With DFT-PBEsol, we obtain for ScYAl<sub>2</sub>O<sub>6</sub> in #123 a unit-cell volume of 96.82 Å³ and a number of atoms in the cell of 10.

Calculations on ordered SrInAs<sub>0.25</sub>P<sub>0.75</sub> in #6 with PET-OMAD-S (machine-learned potential) yield a volume of the unit cell (12 atoms) of 327.2 Å³.

With DFT-HSE06, we obtain for Pb<sub>2</sub>CdSn<sub>3</sub>S<sub>6</sub> in #12 a conventional cell volume (24 atoms) of 610.4 Å³.

Calculations on Au<sub>4</sub>Cu in #139 with DFT-r2SCAN yield a unit-cell volume of 163.4 Å³, a number of atoms in the cell of 10 and a volume per atom of 16.34 Å³.

Calculations on CsInBr2 in Imma with DFT-r2SCAN yield a volume of the unit cell (Z = 4) of 610.9 Å³.

Calculations on NiAu4Li in P4/mmm with r2SCAN+rVV10 yield a unit cell volume (Z = 1) of 91.60 Å³.

Calculations on LiGeSi in #160 with DFT-PBE yield a cell volume V (hexagonal axes, 9 atoms) of 172.7 Å³.

With DFT-r2SCAN, we obtain for KB<sub>3</sub>Cl<sub>3</sub> in #148 a cell volume (hexagonal axes, Z = 6) of 1009 Å³.

With DFT-PBEsol, we obtain for CaAgGa<sub>3</sub> in #42 a unit cell volume of 393.3 Å³ and a number of atoms in the cell of 20.

Calculations on Ag<sub>2</sub>Au<sub>3</sub>In<sub>5</sub> in #6 with DFT (LDA) yield a cell volume of 204.0 Å³ and a number of formula units Z of 1.

Calculations on Y<sub>5</sub>Pb<sub>3</sub> in #193 with r2SCAN+D4 yield a unit cell volume of 466.9 Å³ and a number of atoms in the cell of 16.

With DFT (LDA), we obtain for TlCuSnN<sub>2</sub> in #115 a cell volume of 85.09 Å³, a number of formula units Z of 1 and a volume per atom of 17.02 Å³.

With PET-OMat-S+D3(BJ) (machine-learned potential), we obtain for In<sub>5</sub>BN<sub>6</sub> in #157 a volume of the conventional unit cell (12 atoms) of 162.7 Å³ and a volume per atom of 13.55 Å³.

With PW91, we obtain for ordered Sn<sub>0.25</sub>Si<sub>0.75</sub> in #160 a volume of the unit cell (hexagonal axes, 12 atoms) of 287.3 Å³.

Calculations on AlBN<sub>2</sub> in #38 with DFT (LDA) yield a unit cell volume (Z = 2) of 81.59 Å³.

With DFT-PBEsol, we obtain for In<sub>4</sub>Ga<sub>2</sub>N<sub>3</sub>As<sub>3</sub> in #8 a volume of the unit cell (24 atoms) of 465.3 Å³.

Calculations on Ho<sub>2</sub>AlSi<sub>2</sub> in #71 with DFT-r2SCAN yield a unit cell volume of 199.0 Å³ and a number of atoms in the cell of 10.

With optB88-vdW, we obtain for LiCdPSe<sub>4</sub> in #82 a unit-cell volume of 380.8 Å³ and a number of atoms in the cell of 14.

Calculations on carbon diselenide (CSe<sub>2</sub>) in #60 with HSE06+D3 yield a unit cell volume of 406.9 Å³ and a number of atoms in the cell of 12.

With DFT-r2SCAN, we obtain for WC-type tantalum carbide a unit cell volume of 23.10 Å³ and a number of atoms in the cell of 2.

With HSE12, we obtain for BaCuAgVS<sub>4</sub> in #5 a conventional cell volume of 373.2 Å³ and a number of atoms in the cell of 16.

With DFT-r2SCAN, we obtain for Mg<sub>3</sub>Zr<sub>5</sub> in #65 a cell volume V (Z = 2) of 358.2 Å³.

Calculations on La<sub>2</sub>Pd<sub>2</sub>ZnSn in #26 with DFT-r2SCAN yield a unit cell volume of 277.6 Å³, a number of atoms in the cell of 12 and a volume per atom of 23.13 Å³.

With r2SCAN+rVV10, we obtain for ordered MgBe<sub>3</sub>Te<sub>1.5</sub>Se<sub>2.5</sub> in #6 a unit-cell volume (16 atoms) of 338.9 Å³ and a volume per atom of 21.18 Å³.

Calculations on RbNd2PTe2 in P-3m1 with r2SCAN+rVV10 yield a unit cell volume (6 atoms) of 201.3 Å³.

With DFT-PBEsol, we obtain for CaPd<sub>2</sub>As<sub>2</sub> in #139 a cell volume of 186.2 Å³, a number of atoms in the cell of 10 and a volume per atom of 18.62 Å³.

With DFT-PBEsol, we obtain for Ti2VCu in P42/mmc a volume of the unit cell of 112.2 Å³ and a number of atoms in the cell of 8.

Calculations on SrCrGe in #129 with SevenNet-0 (machine-learned potential) (remark: not the ground state) yield a cell volume V (Z = 2) of 155.9 Å³ and a volume per atom of 25.99 Å³.

Calculations on chalcopyrite CuBSe<sub>2</sub> in #122 with DFT-HSE06 yield a cell volume of 271.3 Å³ and a number of atoms in the cell of 16.

Calculations on Ag<sub>2</sub>ZnGeSe<sub>4</sub> in #121 with rev-vdW-DF2 yield a volume of the unit cell of 410.0 Å³ and a number of atoms in the cell of 16.

With DFT-PBEsol, we obtain for Fe₃HoZn₂ in P6/mmm a conventional cell volume (6 atoms) of 86.35 Å³.

With DFT-r2SCAN, we obtain for ordered Hf<sub>0.25</sub>Zr<sub>0.5</sub>Ti<sub>0.25</sub>SiO<sub>4</sub> in #115 a cell volume V of 254.4 Å³, a number of atoms in the cell of 24 and a volume per atom of 10.60 Å³.